Mg as a dilute alloying solute in In-Bi compound InBi (P4/nmm) was studied in r2SCAN+rVV10 (remark: it replaces In), where its enthalpy of solution at saturation equals 0.38 eV and its volume change equals -2.0 Å³ per solute atom.
Within DFT-r2SCAN, Cu as a dilute alloying solute in eta-Mn₃N₂ (I4/mmm) (remark: it replaces Mn) is found to have an enthalpy of solution at saturation of 0.81 eV and a volume change of -1.3 Å³ per solute atom.
Within DFT-r2SCAN, Al as a dilute alloying solute in cubic antiperovskite CuMn₃N (remark: it replaces Cu) is found to have an enthalpy of solution at saturation of 1.64 eV, a volume change of 1.8 Å³ per solute atom and an impurity magnetic moment of -0.3 Bohr magnetons.
Within DFT-r2SCAN, Sb as a dilute alloying solute in ZrPtSi (zirconium platinum silicide) (Pnma) (remark: it replaces Si) is found to have an enthalpy of solution at saturation of 0.95 eV and a volume change of 10.5 Å³ per solute atom.
Sr as a dilute alloying solute in TlEuS₂ (thallium europium sulfide) (R3̄m) was studied in r2SCAN+rVV10 (remark: it replaces Tl), where its enthalpy of solution at saturation equals -0.33 eV and its volume change equals -1.0 Å³ per solute atom.
P as a dilute alloying solute in MnP-type PdGe was studied in DFT-r2SCAN (remark: it replaces Ge), where its enthalpy of solution at saturation equals 0.55 eV and its volume change equals -1.8 Å³ per solute atom.
Ag as a dilute alloying solute in ZrPtGe (zirconium platinum germanide) (Pnma) was studied in DFT-r2SCAN (remark: it replaces Pt), where its enthalpy of solution at saturation equals 0.51 eV and its volume change equals 2.8 Å³ per solute atom.
A dilute Rh solute in TaRu3 (P-6m2) was studied in DFT-r2SCAN (remark: it replaces Ta), where its enthalpy of solution at saturation equals -1.76 eV and its volume change equals -5.1 Å³ per solute atom.
Cu as a dilute alloying solute in NiAs-type ScTe (P6₃/mmc) was studied in r2SCAN+rVV10 (remark: it replaces Te), where its enthalpy of solution at saturation equals 0.86 eV and its volume change equals -5.8 Å³ per solute atom.
Sn as a dilute alloying solute in Y-Mg-Cu compound YMgCu₄ (F4̄3m) was studied in DFT-r2SCAN (remark: it replaces Mg), where its enthalpy of solution at saturation equals 0.53 eV and its volume change equals 1.2 Å³ per solute atom.
Cu as a dilute alloying solute in rock-salt ScS (Fm3̄m) was studied in DFT-r2SCAN (remark: it replaces S), where its enthalpy of solution at saturation equals 0.09 eV and its volume change equals 1.9 Å³ per solute atom.
Te as a dilute alloying solute in G-phase Al₁₂Mn was studied in DFT-r2SCAN (remark: it replaces Al), where its enthalpy of solution at saturation equals 2.25 eV and its volume change equals 13.1 Å³ per solute atom.
Within r2SCAN+rVV10, Cu as a dilute alloying solute in 1T-HfTe₂ (remark: it replaces Hf) is found to have an enthalpy of solution at saturation of 1.32 eV, a volume change of -5.8 Å³ per solute atom and an impurity magnetic moment of 0.3 Bohr magnetons.
Within DFT-r2SCAN, Cr as a dilute alloying solute in hexagonal SnFe₃ (remark: it replaces Fe) is found to have an enthalpy of solution at saturation of 0.54 eV, a volume change of 3.3 Å³ per solute atom and an impurity magnetic moment of -3.1 Bohr magnetons.
Ca as a dilute alloying solute in Ti-V-Mn compound TiVMn₂ (P4/mmm) was studied in DFT-r2SCAN (remark: it replaces Ti), where its enthalpy of solution at saturation equals 2.83 eV and its volume change equals 40.6 Å³ per solute atom.